Calculated properties

Formula, Space group, Method, rms Fermi velocity [10⁵ m/s], Drude plasma frequency for E ∥ a [eV], Unscreened plasma frequency along b [eV], ω_p (E ∥ c) [eV]
Ca3Bi4O12, Im-3m, r2SCAN, 8.41, 3.04, 3.04, 3.04
Sc2SbTe, R-3m, r2SCAN, 5.33, 4.04, 4.04, 3.74
Zr2NiSi, P2_1/m, r2SCAN, 3.00, 3.00, 3.91, 2.78